First-principles data

## B$_{23}$Co$_{69}$Ga$_{8}$ amorphous alloy
DFT-r2SCAN results
remark: a learned potential made the glass
mass per unit volume: 8.226 g/cc
mean coordination number (MCN): 12.06
bond length (mean): 2.403 Å
ΔE$_{form}$: 0.002 eV per atom